Simulation summary

At the r2SCAN level, CoYSi (P4/nmm) shows a unit cell volume (6 atoms) of 104.0 Å³ and a volume per atom of 17.34 Å³. According to PBE0, AlB2-type ScB2 (P6/mmm) has a cell volume (3 atoms) of 29.88 Å³. At the r2SCAN level, GeSi$_{2}$ (Imma) shows a unit cell volume of 251.0 Å³ and a number of atoms in the cell of 12. At the r2SCAN+rVV10 level, Pb2FeO2F2 (I4/mmm) shows a unit cell volume (Z = 2) of 214.3 Å³. At the MACE-MPA-0 (machine-learned potential) level, BaAl2RuO6 (R32) shows a volume of the unit cell (hexagonal axes) of 345.1 Å³ and a number of formula units Z of 3. At the PBEsol level, InB$_{3}$N$_{4}$ (P$\bar{4}$3m) shows a conventional cell volume of 63.99 Å³ and a number of atoms in the cell of 8. At the PET-OMat-S (machine-learned potential) level, NiCd$_{5}$O$_{6}$ (C2/m) shows a unit cell volume (24 atoms) of 310.7 Å³. According to PBEsol, Co$_{3}$Hf$_{2}$Si$_{4}$ (P2$_{1}$/c) has a unit cell volume (18 atoms) of 232.5 Å³ and a volume per atom of 12.91 Å³. According to PET-MAD-S 1.6 (machine-learned potential), KHS (I4mm) has a volume of the unit cell (Z = 2) of 150.7 Å³. According to MACE-MPA-0 (machine-learned potential), SrSn3O4 (P-62c) has a unit cell volume (16 atoms) of 304.3 Å³. According to r2SCAN, In5AlN6 (R3) has a cell volume (hexagonal axes, Z = 3) of 526.1 Å³. At the PBEsol level, CsRb2K3TeS2Se3 (P1) shows a unit-cell volume (12 atoms) of 438.2 Å³. According to r2SCAN, Ni$_{3}$Sr (R$\bar{3}$m) has a volume of the conventional unit cell (hexagonal axes) of 216.4 Å³, a number of formula units Z of 3 and a volume per atom of 18.03 Å³. According to r2SCAN, SnSi$_{3}$ (C2) has a conventional cell volume of 340.1 Å³ and a number of formula units Z of 4. According to vdW-DF-C09, ZnAu$_{4}$Hf (F$\bar{4}$3m) has a cell volume of 439.3 Å³ and a number of atoms in the cell of 24. At the SevenNet-l3i5 (machine-learned potential) level, AlNbO$_{4}$ (aluminum niobate) (P2$_{1}$2$_{1}$2) shows a unit cell volume of 126.6 Å³, a number of atoms in the cell of 12 and a volume per atom of 10.55 Å³. According to MACE-MPA-0 (machine-learned potential), ordered LaZnAl$_{0.5}$In$_{0.5}$ (Cm) has a unit cell volume (12 atoms) of 295.4 Å³. At the OFR2 level, antiperovskite SnSr$_{3}$O shows a unit cell volume (5 atoms) of 133.4 Å³. According to r2SCAN+rVV10, Sn$_{2}$SiGeO$_{8}$ (Immm) has a unit cell volume of 245.6 Å³ and a number of formula units Z of 2. At the MACE-MPA-0+D3(BJ) (machine-learned potential) level, Zn$_{2}$LuSbSO$_{5}$ (P1) shows a unit cell volume of 129.7 Å³ and a number of formula units Z of 1. At the r2SCAN level, RhSc$_{3}$C$_{4}$ (C2/m) shows a volume of the unit cell (Z = 4) of 370.9 Å³. According to EAM (force field), Zr4FeAg (P4/mcc) (remark: doubtful: it relaxed to a cell whose proportions differ from the given one's by over 8%) has a unit cell volume (12 atoms) of 238.1 Å³. According to HSE06, K$_{4}$Na$_{2}$SbBi (P$\bar{6}$m2) has a volume of the conventional unit cell (Z = 1) of 310.6 Å³. At the r2SCAN level, hexagonal close-packed iridium shows a volume of the unit cell (2 atoms) of 28.52 Å³. At the PBE level, Al$_{2}$GaBN$_{4}$ (P3m1) shows a volume of the unit cell of 78.31 Å³ and a number of atoms in the cell of 8. According to r2SCAN+rVV10, SnCdGePAs (P1) has a unit cell volume of 118.9 Å³ and a number of atoms in the cell of 5. According to MACE-MPA-0 (machine-learned potential), SnRuBa$_{2}$O$_{6}$ (P4/mmm) has a cell volume (Z = 1) of 141.1 Å³. At the r2SCAN level, CoTi$_{5}$Si$_{2}$ (P$\bar{4}$m2) shows a unit cell volume of 114.4 Å³ and a number of atoms in the cell of 8. According to PBEsol, Mo$_{2}$W$_{2}$Nb$_{3}$ (Fmmm) has a cell volume V of 455.3 Å³ and a number of formula units Z of 4. At the r2SCAN level, La$_{3}$PSe$_{2}$ (C2/m) shows a unit-cell volume of 679.3 Å³, a number of formula units Z of 4 and a volume per atom of 28.30 Å³. According to PET-OMat-S (machine-learned potential), V$_{5}$Se$_{2}$S$_{2}$ (C2/m) has a volume of the conventional unit cell of 271.0 Å³, a number of formula units Z of 2 and a volume per atom of 15.06 Å³. According to r2SCAN, WIn$_{6}$O$_{12}$ (R$\bar{3}$) has a cell volume (hexagonal axes) of 702.2 Å³ and a number of formula units Z of 3.